Computed values

r2SCAN predicts that Hg1 Na2 O8 S2 [C2/c] has a quadrupole coupling size (S) of 1.92 MHz and a highest NQR line (S) of 1.10 MHz. r2SCAN gives BaCa2LaCo [P4/mmm] a quadrupole coupling size (Ca) of 4.93 MHz, a highest NQR line (Ca) of 1.05 MHz, a field gradient Vzz (La) of -0.26 ×10²¹ V/m², a field gradient's asymmetry (La) of 0.00, a quadrupole coupling size (La) of 1.30 MHz and a highest NQR line (La) of 0.278 MHz. r2SCAN gives intermetallic TiMnAl<sub>2</sub> [P4/mmm] a quadrupole coupling size (Mn) of 23.6 MHz, a highest NQR line (Mn) of 7.07 MHz, a field gradient Vzz (Al) of 1.54 ×10²¹ V/m², a field gradient's asymmetry (Al) of 0.84, a quadrupole coupling size (Al) of 5.46 MHz and a highest NQR line (Al) of 1.48 MHz. r2SCAN predicts that Mg3Hf2ZrN6 [C2/m] has a quadrupole coupling size (Zr) of 10.4 MHz and a highest NQR line (Zr) of 3.12 MHz. r2SCAN predicts that intermetallic LaZr<sub>2</sub>Pt<sub>2</sub> [I4/mmm] has a quadrupole coupling size (Zr) of 32.1 MHz and a highest NQR line (Zr) of 9.62 MHz. r2SCAN predicts that RbPdIO6 [P312] has a quadrupole coupling size (I) of 94.1 MHz, a highest NQR line (I) of 28.2 MHz, a field gradient Vzz (O) of -14.6 ×10²¹ V/m², a field gradient's asymmetry (O) of 0.69, a quadrupole coupling size (O) of 9.07 MHz and a highest NQR line (O) of 2.53 MHz. r2SCAN gives Mo<sub>2</sub>Mn<sub>3</sub>Si (molybdenum manganese silicide) [R-3m] a quadrupole coupling size (Mn) of 20.8 MHz, a highest NQR line (Mn) of 5.71 MHz, a field gradient Vzz (Si) of -3.23 ×10²¹ V/m² and a field gradient's asymmetry (Si) of 0.01. r2SCAN gives HfInH (hafnium indium hydride) [P-6m2] a quadrupole coupling size (In) of 432 MHz, a highest NQR line (In) of 72.0 MHz, a field gradient Vzz (H) of -1.03 ×10²¹ V/m², a field gradient's asymmetry (H) of 0.00, a quadrupole coupling size (H) of 0.071 MHz and a highest NQR line (H) of 0.054 MHz.